Calculated properties

Cs2NaSbF6 (space group R-3m, rhombohedral) by r²SCAN -> V_zz(Na) 0.47 ×10²¹ V/m², EFG asymmetry (Na) 0.00, absolute value of the nuclear quadrupole coupling constant of sodium 1.18 MHz, maximum sodium nuclear quadrupole resonance (NQR) frequency 0.590 MHz
LiMnInF6 (space group P42nm) by r²SCAN+U -> d_NN(Li–F) 2.05 Å, d_NN(In–F) 2.08 Å, d_NN(Mn–F) 2.10 Å